[r²SCAN] Fe₃Ir₂TeS₁₂ in P2₁/m, monoclinic: electronic permittivity by r2SCAN = 15.29
[r²SCAN] CuAlTe₂ in P4̄m2, tetragonal: electronic permittivity by r2SCAN = 8.51
[r²SCAN] HP-Bi₂O₃: electronic permittivity by r2SCAN = 6.68
[r²SCAN] NaBaTiTaO₆ in R3m, rhombohedral: electronic permittivity by r2SCAN = 5.17
[r²SCAN] Li₅AsO₅ in C2/m, monoclinic: electronic permittivity by r2SCAN = 3.15
[r²SCAN] Zr₃TiO₈ in I4̄2m, tetragonal: electronic permittivity by r2SCAN = 5.25
[r²SCAN] YCuTe₂ in P3̄m1, trigonal: electronic permittivity by r2SCAN = 9.48
[r²SCAN] SrAg2SnS4 in I222: electronic permittivity by r2SCAN = 6.43
[r²SCAN] Al₅Sb₃Te₃ in Pmm2, orthorhombic: electronic permittivity by r2SCAN = 8.43
[r²SCAN] BaLa2PtO5 in P4/mbm: electronic permittivity by r2SCAN = 5.27
[r²SCAN] ZrNF in Pmmn: electronic permittivity by r2SCAN = 5.56
[r²SCAN] Cs₂AgVS₄ in Fddd, orthorhombic: electronic permittivity by r2SCAN = 3.97